Computed values

Formula	Space group	Case	Functional	Remark	Result
Ni15PdGe4	P4/mmm	-	r²SCAN	-	heat of formation -0.2 eV per atom
Ca$_{2}$SiO$_{4}$	C2, No. 5	-	r²SCAN	-	average QTAIM atomic volume of Ca 12.3 Å^3; average QTAIM atomic volume of Si 2.8 Å^3; average QTAIM atomic volume of O 15.9 Å^3
CaIn2P2	P63/mmc	P vacancy	r2SCAN with HSE06 band edges	-	N$_{unpaired}$ (q = +1) 0.00; N$_{unpaired}$ (q = 0) 1; N$_{unpaired}$ (q = -1) 0.00; N$_{unpaired}$ (q = -2) 1; N$_{unpaired}$ (q = -3) 0.00
Ir$_{4}$CoFe	Cmc2$_{1}$, No. 36	-	r²SCAN	-	intraband plasma frequency 2.46 eV; √⟨v_F²⟩ 1.94 ×10⁵ m/s; ρ$_{0}$ × λ 17.7 ×10⁻¹⁶ Ω m²; minimum plasma energy ħω_p 2.02 eV; largest intraband plasma frequency 2.91 eV; ρ$_{0λ}$ along the best axis 13.3 ×10⁻¹⁶ Ω m²
MgSc$_{5}$Si	P2$_{1}$/m, No. 11	-	r²SCAN	the magnetic order is undecided	site magnetic moment (max.) 0.45 μB; volume magnetization μ$_{0M}$ 0.07 T; absolute value of the spin polarization at E$_{F}$ 1 %
RhMg$_{2}$LaSr	P4/mmm, No. 123	-	r²SCAN	-	reflectivity at 450 nm 41 %; reflectivity at 550 nm 47 %; reflectivity at 633 nm 43 %; reflectivity at 650 nm 43 %
InZn$_{2}$Mg$_{2}$	Cmmm, No. 65	-	r²SCAN	-	mean atomic volume 19 A^3/atom
Ti$_{2}$ZrHfS$_{8}$	C2/m, No. 12	2D sheet, 1L	TASK	-	E$_{vac}$ − E$_{CBM}$ 5.4 eV
Cu2CrBr6	C2/c	-	r2SCAN+U+rVV10	-	nearest-neighbour Cu–Br distance 2.35 Å; nearest-neighbour Cr–Br distance 2.50 Å
(ClF2)(AsF6)	C2/c	-	r2SCAN+rVV10	-	ratio of bulk modulus to shear modulus 2.18; compressional wave velocity 2.72 km s⁻¹; transverse speed of sound 1.45 km s⁻¹; average acoustic velocity 1.62 km s⁻¹; Debye temp. 201 K; minimum lattice thermal conductivity 0.54 W/(m K)
Sn$_{2}$FeBaF$_{8}$	P$\bar{1}$, No. 2	-	r2SCAN+U	-	opposite-spin valence band edge below the VBM 0.61 eV; opposite-spin conduction band edge above the CBM 0.05 eV
melt-quenched amorphous N-Si (42.9 at.% Si, balance N)	-	holes trapped by the film itself	HSE06	this method failed its lab check in oxides; a learned potential made the glass	site-to-site standard deviation of the ε(+2/+1) transition level relative to the valence band maximum 0.66 eV; site-to-site standard deviation of the ε(+1/0) transition level relative to the valence band maximum 0.08 eV; site-to-site standard deviation of the ε(+2/0) transition level relative to the valence band maximum 0.32 eV
La$_{8}$CdMg$_{5}$Ge$_{2}$	I4/mmm, No. 139	-	PET-OMAD-S (machine-learned potential)	-	bulk modulus 40 GPa
La3Rh4Si4	I-43m	-	r²SCAN	-	La 5d orbital occupancy per atom 2.2; barycentre of the filled part of the La 5d band referenced to the Fermi energy -3.02 eV; La 4f orbital occupancy per atom 0.2; barycentre of the filled part of the La 4f band referenced to the Fermi energy -2.28 eV; Rh 4d orbital occupancy per atom 8.3; barycentre of the filled part of the Rh 4d band referenced to the Fermi energy -3.39 eV
Ag$_{2}$KGeF$_{8}$	P$\bar{1}$, No. 2	-	r2SCAN shifted to the HSE06 gap	-	principal index of refraction at λ = 589 nm with vibration direction 8° from c 0.76; refractive index at 589 nm in a direction 23° from the a axis 1.55; principal refractive index at 589 nm (18° from b) 1.66
Sc6MgNi5	Cmmm	-	r²SCAN	-	absorption cross section per unit volume of a small sphere in water from 400 to 700 nm 18 μm²/μm³; absorption cross section per unit volume of a small sphere in water from 700 to 1350 nm 10 μm²/μm³
Ag2TeS3	Cc	Sr on Ag's site, site 4a at 0.0 0.28 0.46, in the growth that favours it most	r2SCAN with HSE06 band edges	-	defect formation energy E^f for a mid-gap Fermi level 0.81 eV
PH4Br	P4/nmm	-	r2SCAN+rVV10	-	nearest-neighbour P–H distance 1.41 Å; nearest-neighbour H–Br distance 2.60 Å
Sc3Ni2Cu	P4/mmm	-	r²SCAN	-	wavelength of the reflectance dip 570 nm; reflectance at the dip 33 %
InCl$_{3}$	Cmcm, No. 63	(110) face	r²SCAN	-	surface ionisation energy 8.3 eV
TlPa2O6	P-3m1	-	r2SCAN+rVV10	-	total magnetic moment per atom 0.0 Bohr magnetons per atom
orthorhombic ZrCaO$_{3}$	-	Dy substitutional on Ca	r2SCAN with HSE06 band edges	further charges may be stable	number of unpaired electrons outside 4f shells in charge state +1 0.00; number of unpaired electrons outside 4f shells in charge state 0 1
Ga$_{5}$PtCo$_{3}$	R3m, No. 160	-	r²SCAN	-	mass per unit volume 9.86 g/cm3; energy above the lowest-energy combination of other phases 44 meV/atom; atomization energy per atom 4.08 eV per atom; DOS(E$_{F}$) 0.31 per eV per atom
Y8BTe4S3	R-3m	Se substituting for S, 1 in 6	LDA	-	DOS within ~0.4 eV of E$_{F}$ 0.341 states/eV per atom